Computed values

Compound	Symmetry	Method	Remark	Net magnetic moment [μB per formula unit]
SrNi2Fe2O7	I4/mmm	r2SCAN+U	-	0.00
monoclinic Al1 Co3 Cu3	Cm	DFT (LDA)	another spin order may be lower	4.55
Y3Rh2Sb3	R-3m	DFT (r2SCAN)	-	0.00
rhombohedral Cl3 Ge1 Rb1	R3m	r2SCAN+rVV10	-	0.00
rhombohedral Ag1 Ru1	R$\bar{3}$m	DFT-PBEsol	-	0.00
rhombohedral Li1 O3 P1	R$\bar{3}$	r2SCAN+rVV10	-	0.00
CuCoO(AsO4)	Pnnm	r2SCAN+U+rVV10	-	0.00
vasilite (Pd$_{16}$S$_{7}$)	-	DFT (r2SCAN)	-	0.00
rhombohedral As1 S1 Sr1 Y1	R3m	DFT (r2SCAN)	-	0.00
orthorhombic Re1 Se3 Ta5	Pmmn	r2SCAN+rVV10	-	0.00
tetragonal Co2 Ni12 Ti1 Zr1	I4/mmm	DFT-PBEsol	another spin order may be lower	6.98
tetragonal F4 Mn3 O2	P4$_{2}$/mnm	r2SCAN+U	-	0.00